When Sr₈IrGa₂ in C2/m is calculated with DFT-r2SCAN, the reflectivity (450 nm) is 48 %, the reflectivity (550 nm) is 50 %, the reflectivity (633 nm) is 52 % and the reflectivity (650 nm) is 52 %.